Cu2CdSiSe3S in Cm; r2SCAN+rVV10; cell volume V: 339.4 Å³; number of atoms in the cell: 16
Co2Mg3 in P-3m1; PET-OMat-S (machine-learned potential); volume of the conventional unit cell (5 atoms): 86.47 Å³; volume per atom: 17.29 Å³
MnPtGe in P-62m; r2SCAN; volume of the conventional unit cell: 140.7 Å³; number of atoms in the cell: 9
NbPCl in P3m1; PBE+D3(BJ); unit cell volume: 56.29 Å³; number of formula units Z: 1; volume per atom: 18.76 Å³
Eu5Nb4O16(AsO4) in C2/c; r2SCAN; unit-cell volume: 1532 Å³; number of formula units Z: 4
Mg2Zn2SnGeO8 in C2/m; HSE06; unit cell volume: 304.8 Å³; number of formula units Z: 2; volume per atom: 10.88 Å³
GaInO3 in P63/mmc; MACE-MPA-0 (machine-learned potential); cell volume V: 120.1 Å³; number of atoms in the cell: 10
Ag2SiTeSe2 in Cmc21; SevenNet-0+D3(BJ) (machine-learned potential) (remark: doubtful: it relaxed to a cell whose proportions differ from the given one's by over 8%); unit cell volume: 612.1 Å³; number of formula units Z: 4
NaAlSnSe4 in I-4; SCAN; unit cell volume: 410.1 Å³; number of formula units Z: 2
Th3ScSi6 in P6/mmm; r2SCAN; cell volume V: 223.8 Å³; number of formula units Z: 1; volume per atom: 22.38 Å³
AlSb2O4Br in P4/mmm; LDA; unit-cell volume (8 atoms): 110.7 Å³
Mo2S3Te in P-6m2; MACE-MPA-0+D3(BJ) (machine-learned potential); cell volume: 228.5 Å³; number of formula units Z: 2
La2AgAu in R-3m; r2SCAN+SOC; unit cell volume (hexagonal axes, 12 atoms): 367.1 Å³
Ba2Ga4Se3STe4 in Pm; PBEsol; cell volume V: 434.8 Å³; number of formula units Z: 1
K3CmF8 in I4/mmm; r2SCAN; unit-cell volume (24 atoms): 407.0 Å³
PtCd3 in I4/mmm; BLYP; unit cell volume: 165.8 Å³; number of formula units Z: 2